Simulation summary

Zn4Ca in I4/mmm was studied in LDA, where its unit cell volume (Z = 2) equals 170.2 Å³. rhombohedral caesium germanium chloride was studied in GGA-PBEsol, where its unit cell volume (hexagonal axes, 15 atoms) equals 449.1 Å³ and its volume per atom equals 29.94 Å³. V4FeMnO12 in C2 was studied in r²SCAN+U, where its volume of the conventional unit cell equals 497.9 Å³ and its number of atoms in the cell equals 36. Within r²SCAN, Ta3NbV in C2/m is found to have a unit cell volume (Z = 4) of 342.5 Å³ and a volume per atom of 17.13 Å³.